K2CaZrSe4 in P2/m | DFT (PBEsol) | volume of the conventional unit cell: 217.6 Å³ | number of atoms in the cell: 8 | volume per atom: 27.20 Å³
Co4IrRhSi2 in P-4m2, #115 | PET-OMat-S (machine-learned potential) | volume of the conventional unit cell (Z = 1): 95.30 Å³
LaIBr2 in Cmc21, #36 | vdW-DF3-opt2 | volume of the conventional unit cell: 544.1 Å³ | number of atoms in the cell: 16
YScSn2 in Pm, #6 | HSE03 | volume of the conventional unit cell (Z = 1): 102.6 Å³ | volume per atom: 25.65 Å³
CaMgS2 in P4/mmm, #123 | PBEsol+D3(BJ) | volume of the conventional unit cell: 78.20 Å³ | number of atoms in the cell: 4
CsTaMoO6 in Cc, #9 | DFT (r2SCAN) | volume of the conventional unit cell (Z = 4): 568.4 Å³ | volume per atom: 15.79 Å³
K2BaCdBiSb in Pmc21, #26 | r²SCAN+rVV10 | volume of the conventional unit cell: 432.0 Å³ | number of atoms in the cell: 12
BaAuSi in P-6m2, #187 | DFT (PBEsol) | volume of the conventional unit cell: 78.81 Å³ | number of formula units Z: 1
InAlO3 in R-3c, #167 | PBE+D3(BJ) | volume of the conventional unit cell (hexagonal axes, Z = 6): 304.3 Å³
Hf8NiGe3 in P422, #89 | DFT (PBEsol) | volume of the conventional unit cell (12 atoms): 221.3 Å³
CaZnO2 in P4/mmm, #123 | PET-OMAD-S (machine-learned potential) | volume of the conventional unit cell: 46.71 Å³ | number of atoms in the cell: 4 | volume per atom: 11.68 Å³
LiSc2(SH)S3 in Pm, #6 | DFT (r2SCAN) | volume of the conventional unit cell: 157.4 Å³ | number of formula units Z: 1
Ru2N in R-3m, #166 | DFT (PBE) | volume of the conventional unit cell (hexagonal axes, Z = 3): 100.4 Å³ | volume per atom: 11.16 Å³
ZnTe in I4/m | hybrid DFT (HSE06) | volume of the conventional unit cell: 552.6 Å³ | number of atoms in the cell: 16
B4SbP3 in P-43m, #215 | DFT (PBEsol) | volume of the conventional unit cell (8 atoms): 103.8 Å³
Ag3Au6Zn in P21/m, #11 | DFT (r2SCAN) | volume of the conventional unit cell: 342.2 Å³ | number of formula units Z: 2 | volume per atom: 17.11 Å³
TlF in Cmcm, #63 | r²SCAN+rVV10 | volume of the conventional unit cell: 174.0 Å³ | number of formula units Z: 4 | volume per atom: 21.75 Å³
MnCoP2 in Pmc21, #26 | DFT (r2SCAN) | volume of the conventional unit cell (8 atoms): 93.44 Å³
CaZrPt in F-43m | DFT (PBEsol) | volume of the conventional unit cell: 286.8 Å³ | number of atoms in the cell: 12
Ga2SnS in I-42d, #122 | DFT (r2SCAN) | volume of the conventional unit cell (16 atoms): 400.0 Å³
Ba2OCl2 in Ibam | DFT (r2SCAN) | volume of the conventional unit cell: 582.5 Å³ | number of atoms in the cell: 20
Ta3Nb3Pt2 in R32 | DFT (PBEsol) | volume of the conventional unit cell (hexagonal axes, 24 atoms): 406.0 Å³ | volume per atom: 16.92 Å³
CsRbH2Cl4 in I422, #97 | DFT (r2SCAN) | volume of the conventional unit cell: 454.2 Å³ | number of formula units Z: 2
NaYbSe2 in P63/mmc, #194 | hybrid DFT (HSE06) | volume of the conventional unit cell (Z = 2): 200.5 Å³
Ru2Pt7 in P-31m, #162 | AM05 | volume of the conventional unit cell: 130.5 Å³ | number of formula units Z: 1
La4AuTe3 in Cmmm, #65 | r²SCAN+rVV10 | volume of the conventional unit cell (Z = 2): 527.2 Å³
HfTiNbN3 in P3m1, #156 | SevenNet-l3i5 (machine-learned potential) | volume of the conventional unit cell (6 atoms): 65.33 Å³
YTcSi2 in Cmcm, #63 | DFT (r2SCAN) | volume of the conventional unit cell: 287.4 Å³ | number of atoms in the cell: 16 | volume per atom: 17.96 Å³
TiW6Ga in Amm2 | DFT (PBEsol) | volume of the conventional unit cell: 248.7 Å³ | number of formula units Z: 2
UB4 in P4/mbm, #127 | DFT (r2SCAN) | volume of the conventional unit cell: 201.4 Å³ | number of formula units Z: 4
InBiTe2 in R-3m | rev-vdW-DF2 | volume of the conventional unit cell (hexagonal axes): 416.7 Å³ | number of formula units Z: 3
Ta2Mo8AlNi in P-1 | DFT (r2SCAN) | volume of the conventional unit cell (Z = 1): 186.9 Å³